| formula | symmetry | case | functional | remark | total magnetic moment per atom [μB/atom] |
|---|---|---|---|---|---|
| Ti2TaSn | Fm-3m | - | DFT-r2SCAN | - | 0.00 |
| rock-salt TiN | Fm-3m | - | vdW-DF-cx | - | 0.00 |
| NaPt6Ge4 | P-6m2 | - | DFT-PBEsol | - | 0.00 |
| CuTa2(P2O7)3 | P21/c | - | r2SCAN+U | - | 0.03 |
| VTe | P4/nmm | - | r2SCAN+rVV10 | - | 0.00 |
| Sc2ZrCo2 | P4/mbm | - | DFT-r2SCAN | - | 0.00 |
| SnNb2O6 | C2/c | - | DFT-r2SCAN | - | 0.00 |
| BiCuI4 | P4_122 | - | r2SCAN+rVV10 | - | 0.00 |
| VFeSb | P63/mmc | - | DFT-HSE06 | doubtful | 1.20 |
| Ni2Pd4CuAg | P4/mmm | - | DFT-r2SCAN | - | 0.36 |
| Sr2RuFeO6 | C2/m | -0.5% uniaxial strain along [100] | DFT-PBEsol | - | 0.56 |
| K2UNp2S6 | C2/m | - | r2SCAN+rVV10 | - | 0.18 |